First-principles data

[r²SCAN] ZnCO3 [No. 62]: specific heat capacity at constant volume cV (T = 298 K) = 0.625 J/g·K